{"formula": "tantalum iron silicide (Ta4FeSi)", "sg": "P4/mcc, No. 124", "xc": "r2SCAN", "shear modulus [GPa]": 124, "E-modulus [GPa]": 314, "Poisson's ratio": 0.26, "ρ [g cm⁻³]": 14, "modulus of hydrostatic compression [GPa]": 219, "elastic anisotropy index Aᵁ": 0.02}
{"formula": "tin dioxide", "sg": "I-42d, No. 122", "xc": "r2SCAN", "shear modulus [GPa]": 6, "E-modulus [GPa]": 16, "measured": "SnO2 (P42/mnm): shear modulus 101.7 GPa, Young's modulus 230 GPa (typical, dense ceramic)"}
{"formula": "calcium iridium silicide (CaIrSi)", "sg": "Pnma, No. 62", "xc": "r2SCAN", "shear modulus [GPa]": 59, "E-modulus [GPa]": 153}
{"formula": "strontium nickel arsenide (SrNi4As3)", "sg": "P4/mmm, No. 123", "xc": "r2SCAN", "shear modulus [GPa]": 28.6, "E-modulus [GPa]": 77.8, "Poisson's ratio": 0.36, "ρ [g cm⁻³]": 6.84, "modulus of hydrostatic compression [GPa]": 91.3, "elastic anisotropy index Aᵁ": 0.82}
{"formula": "yttrium arsenide (Y2As)", "sg": "Pnma, No. 62", "xc": "r²SCAN+rVV10", "shear modulus [GPa]": 40.9, "E-modulus [GPa]": 101, "Poisson's ratio": 0.24, "ρ [g cm⁻³]": 5.41, "modulus of hydrostatic compression [GPa]": 63.7, "elastic anisotropy index Aᵁ": 0.47}
{"formula": "PuNi3-type ThFe3", "sg": "R-3m", "xc": "r2SCAN", "shear modulus [GPa]": 46.9, "E-modulus [GPa]": 123, "Poisson's ratio": 0.31, "ρ [g cm⁻³]": 10.1, "modulus of hydrostatic compression [GPa]": 108, "elastic anisotropy index Aᵁ": 0.27}
{"formula": "Ti4Ta7Mn intermetallic", "sg": "P4/mmm, No. 123", "xc": "r2SCAN", "shear modulus [GPa]": 46, "E-modulus [GPa]": 124}
{"formula": "ScZrIr2 intermetallic", "sg": "P4/mmm, No. 123", "xc": "r2SCAN", "shear modulus [GPa]": 71.2, "E-modulus [GPa]": 189, "Poisson's ratio": 0.33, "ρ [g cm⁻³]": 12.6, "modulus of hydrostatic compression [GPa]": 183, "elastic anisotropy index Aᵁ": 0.04}
{"formula": "barium copper germanide (Ba2CuGe3)", "sg": "Fmmm, No. 69", "xc": "r2SCAN", "shear modulus [GPa]": 39.1, "E-modulus [GPa]": 93.8, "Poisson's ratio": 0.20, "ρ [g cm⁻³]": 5.77, "modulus of hydrostatic compression [GPa]": 51.7, "elastic anisotropy index Aᵁ": 0.16}
{"formula": "tin telluride (SnTe5)", "sg": "C2/m, No. 12", "xc": "r²SCAN+rVV10", "shear modulus [GPa]": 13.3, "E-modulus [GPa]": 34.1, "Poisson's ratio": 0.28, "ρ [g cm⁻³]": 6.33, "modulus of hydrostatic compression [GPa]": 23.8, "elastic anisotropy index Aᵁ": 1.4}
{"formula": "barium hafnium tantalum oxide (Ba2HfTaO6)", "sg": "Fm-3m, No. 225", "xc": "r2SCAN", "shear modulus [GPa]": 99, "E-modulus [GPa]": 252}
{"formula": "Rb3Fe2GaO6", "sg": "P21", "xc": "r2SCAN", "shear modulus [GPa]": 26, "E-modulus [GPa]": 69}